With r2SCAN + SOC, we obtain for Fe2 Ga1 Ir1 (P4/mmm) an Ir orbital moment for magnetization along the c axis of 0.081 μ_B and a Ga orbital moment for magnetization along the c axis of 0.003 μ_B.

Calculations on CuBr₂·4H₂O (P2₁/c) with r2SCAN+U+rVV10 yield a Curie–Weiss θ of -13 K.

With r2SCAN+rVV10, we obtain for amorphous Si58Al32B10 oxide (remark: a learned potential made the glass) a harmonic c_V at 100 K of 0.266 J/(g K), a harmonic c_V at 150 K of 0.423 J/(g K), a harmonic c_V at 200 K of 0.557 J/(g K), a harmonic c_V at 250 K of 0.670 J/(g K), a harmonic c_V at 300 K of 0.763 J/(g K) and a harmonic c_V at 400 K of 0.905 J/(g K).

Calculations on Nb5Pd2 (I4/mmm) with r2SCAN meta-GGA yield a bulk modulus B of 186 GPa.